DFT results

| crystal | space group | theory | result |
|---|---|---|---|
| Au1 Ge2 Sr1 Zn1 | I4̄m2, no. 119 | r2SCAN | DOS(EF) (with SOC) 0.23 per eV per atom |
| Np2 Pa1 S3 | C2/m, no. 12 | r2SCAN | DOS(EF) (with SOC) 0.72 per eV per atom |
| Co1 Ga2 Hf3 Zr3 | P6̄2m, no. 189 | r2SCAN | DOS(EF) (with SOC) 0.94 per eV per atom |
| Cr1 Mn2 Se6 Tl3 | C2/m, no. 12 | r2SCAN | DOS(EF) (with SOC) 0.37 per eV per atom |
| Co1 Ir5 Rh4 | P4/mmm, no. 123 | r2SCAN | DOS(EF) (with SOC) 1.09 per eV per atom; cohesive energy Ec including the spin-orbit interaction 5.77 eV/atom |
| Cr1 Fe2 Ir9 | P4/mmm, no. 123 | r2SCAN | DOS(EF) (with SOC) 0.81 per eV per atom; cohesive energy Ec including the spin-orbit interaction 5.99 eV/atom |
| TaCoNiRh | Pmmm | r2SCAN | DOS(EF) (with SOC) 0.28 per eV per atom; cohesive energy Ec including the spin-orbit interaction 5.86 eV/atom |
| Ce1 Pa8 | I4/mmm, no. 139 | r2SCAN | DOS(EF) (with SOC) 1.68 per eV per atom |